First-principles data

- Li2PbHgBr6 (lithium lead mercury bromide) [R3]: r2SCAN+rVV10 energy above hull 43 meV/atom, cohesive energy 2.73 eV/atom, density 5.46 g/cm³, formation energy with spin-orbit coupling -1.098 eV/atom
- ordered Mg2Sn0.5Si0.5 [R-3m]: DFT-r2SCAN energy above hull 20 meV/atom, cohesive energy 2.67 eV/atom, density 2.88 g/cm³, formation energy with spin-orbit coupling -0.212 eV/atom
- CaCrNpO6 (calcium chromium neptunium oxide) [P-31c]: r2SCAN+U energy above hull 148 meV/atom, density 5.89 g/cm³
- MgPtPuO6 [P-31c]: DFT-r2SCAN energy above hull 80 meV/atom, cohesive energy 5.08 eV/atom, density 8.66 g/cm³, formation energy with spin-orbit coupling -2.048 eV/atom